First-principles data

Formula & Symmetry & Method & Remark & Result \\
\hline
BeHg₃S₄ & I4̄2m & PBEsol & - & cell volume V (16 atoms) 351.4 Å³ \\
La₄MnFe₃Si₄ & P4̄m2 & PBEsol & - & cell volume V 231.3 Å³; number of atoms in the cell 12 \\
Co(NO₃)₂·2H₂O & P2₁/c & r2SCAN+U & - & cell volume V 294.3 Å³; number of atoms in the cell 30 \\
RbNaMnH6 & F-43m & MACE-MPA-0 (machine-learned potential) & - & cell volume V 526.9 Å³; number of atoms in the cell 36; volume per atom 14.64 Å³ \\
In2CO & P3m1 & SevenNet-l3i5 (machine-learned potential) & - & cell volume V (Z = 1) 67.28 Å³; volume per atom 16.82 Å³ \\
LaAg & Cmcm & r2SCAN & - & cell volume V (8 atoms) 229.8 Å³ \\
TiTaO₄ & I4₁md & PET-OMat-S (machine-learned potential) & - & cell volume V 275.9 Å³; number of formula units Z 4 \\
RuCoAl2 & Fm-3m & PBEsol & - & cell volume V 196.3 Å³; number of atoms in the cell 16 \\
La₅CoSn & P4/mmm & MACE-MPA-0 (machine-learned potential) & - & cell volume V 206.7 Å³; number of formula units Z 1; volume per atom 29.52 Å³ \\
γ-TiAl & - & optB88-vdW & - & cell volume V 32.24 Å³; number of formula units Z 1; volume per atom 16.12 Å³ \\
Cs3Ir2Br9 & P-3m1 & r2SCAN+rVV10 & - & cell volume V 434.8 Å³; number of formula units Z 1; volume per atom 31.06 Å³ \\
Cu2WSe4 & I-42m & r2SCAN & - & cell volume V 347.3 Å³; number of atoms in the cell 14; volume per atom 24.81 Å³ \\
Y2Si3Ge3 & C2/m & r2SCAN & - & cell volume V 635.2 Å³; number of formula units Z 4 \\
BaMgPd2Zn2 & P-3m1 & r2SCAN & - & cell volume V 128.9 Å³; number of formula units Z 1; volume per atom 21.49 Å³ \\
Cs2Pb2O3 & I213 & r2SCAN+rVV10 & - & cell volume V (28 atoms) 729.7 Å³ \\
ordered Ta₁.₅Nb₁.₅Sn & Pmm2 & PET-OMat-S (machine-learned potential) & - & cell volume V (8 atoms) 151.2 Å³ \\
CaPdPO₆ & P312 & PBEsol & - & cell volume V 102.0 Å³; number of atoms in the cell 9 \\
ZnIn6SiN8 & Pm & GFN1-xTB (tight binding) & - & cell volume V 262.6 Å³; number of formula units Z 1 \\
Ga₂NP & P3m1 & PET-OMAD-S (machine-learned potential) & - & cell volume V 61.96 Å³; number of atoms in the cell 4; volume per atom 15.49 Å³ \\
Ti₄RuCu & P4/mmm & HSE03 & - & cell volume V (6 atoms) 91.70 Å³; volume per atom 15.28 Å³ \\
VNb₅N₆ & R32 & OFR2 & - & cell volume V (hexagonal axes, Z = 3) 374.9 Å³ \\
K₂NaAg₃Sb₂ & R3̄m & PBEsol & - & cell volume V (hexagonal axes, Z = 3) 690.4 Å³ \\
Fe2PtPd9 & P4/mmm & LDA & - & cell volume V (Z = 1) 166.2 Å³ \\
Hf₃TiBr₁₀I₂ & Cm & rVV10 & doubtful & cell volume V 1005 Å³; number of atoms in the cell 32 \\
Sc₄B & I4/mmm & r2SCAN & - & cell volume V 222.0 Å³; number of atoms in the cell 10; volume per atom 22.20 Å³ \\
hexagonal FeGe & P6/mmm & r2SCAN & - & cell volume V (6 atoms) 87.90 Å³; volume per atom 14.65 Å³ \\
NbNiSi3 & Cmmm & HSE06 & - & cell volume V (20 atoms) 281.4 Å³ \\
ThGeSe & I4/mmm & HSE06 & - & cell volume V 287.1 Å³; number of formula units Z 4; volume per atom 23.92 Å³ \\
pyrite-type PtAs₂ & - & r2SCAN & - & cell volume V (12 atoms) 217.0 Å³ \\
M-SmTaO₄ & - & r2SCAN & - & cell volume V (24 atoms) 308.6 Å³ \\
K₃Cl₂Br & P3̄m1 & PBEsol & - & cell volume V (Z = 1) 165.2 Å³ \\
AgSb₂F₁₂ & P1̄ & HSE06+D3(BJ) & - & cell volume V (Z = 1) 220.1 Å³ \\